Simulation summary

r2SCAN+rVV10 predicts that Au2 Cu1 F8 in P-1 has a hole mass within layers of 3.3 m_e, a hole density of states mass of 7.2 m_e, an effective density of valence states at 300 K of 4.9e+20 per cm³, a distance to the next valence band of its spin of 0.41 eV and a distance to the valence top of the other spin of 0.45 eV.